{"compound": "MgZnO₂", "space_group": "Pmc2₁", "system": "Al_{Zn} center, at the chemical potential limit most favorable to the defect", "method": "r2SCAN with HSE06 band edges", "remark": "further charges may be stable", "formation energy with Fermi level at valence band top (charge +1) [eV]": -2.85, "formation energy with Fermi level at valence band top (charge 0) [eV]": 0.92}
{"compound": "zircon-type ScAsO4", "space_group": "I41/amd", "system": "F on O's site, in the growth that favours it most", "method": "r2SCAN with HSE06 band edges", "formation energy with Fermi level at valence band top (charge +1) [eV]": -1.82, "formation energy with Fermi level at valence band top (charge 0) [eV]": 2.07, "formation energy with Fermi level at valence band top (charge -1) [eV]": 5.40}
{"compound": "Y₂O₂(O₂)", "space_group": "C2/m", "system": "Hᵢ center, Δμ from equilibrium with the host's decomposition products", "method": "r2SCAN with HSE06 band edges", "remark": "further charges may be stable", "formation energy with Fermi level at valence band top (charge +1) [eV]": -0.18, "formation energy with Fermi level at valence band top (charge 0) [eV]": 2.11, "formation energy with Fermi level at valence band top (charge -1) [eV]": 4.24}
{"compound": "Na₃BP₂", "space_group": "P2₁/c", "system": "Hᵢ center, at the chemical potential limit most favorable to the defect", "method": "r2SCAN with HSE06 band edges", "formation energy with Fermi level at valence band top (charge +1) [eV]": 0.45, "formation energy with Fermi level at valence band top (charge 0) [eV]": 1.58, "formation energy with Fermi level at valence band top (charge -1) [eV]": 2.40}
{"compound": "BaZn₂O₃", "space_group": "Immm", "system": "F_{O} center, 2c position, (x, y, z) = (0.5, 0.5, 0), growth chemical potentials minimizing the defect's E_form", "method": "r2SCAN with HSE06 band edges", "remark": "further charges may be stable", "formation energy with Fermi level at valence band top (charge +1) [eV]": -1.22, "formation energy with Fermi level at valence band top (charge 0) [eV]": 1.93}
{"compound": "KHfS₂F", "space_group": "P2₁/m", "system": "Cl_{S} center, Wyckoff site 2e at 0.66, 0.25, 0.37, growth conditions giving the lowest defect formation energy", "method": "r2SCAN with HSE06 band edges", "formation energy with Fermi level at valence band top (charge +1) [eV]": -1.87, "formation energy with Fermi level at valence band top (charge 0) [eV]": 0.80}
{"compound": "SrHfSi₃O₉", "space_group": "P-6c2", "system": "Al_{Si} center, at the chemical potential limit most favorable to the defect", "method": "r2SCAN with HSE06 band edges", "remark": "further charges may be stable", "formation energy with Fermi level at valence band top (charge 0) [eV]": 2.09, "formation energy with Fermi level at valence band top (charge -1) [eV]": 3.86}
{"compound": "eulytine-type bismuth orthogermanate", "system": "V_{O} center, at the chemical potential limit most favorable to the defect", "method": "r2SCAN with HSE06 band edges", "remark": "further charges may be stable", "formation energy with Fermi level at valence band top (charge +2) [eV]": -2.75, "formation energy with Fermi level at valence band top (charge +1) [eV]": -0.47, "formation energy with Fermi level at valence band top (charge 0) [eV]": 1.11}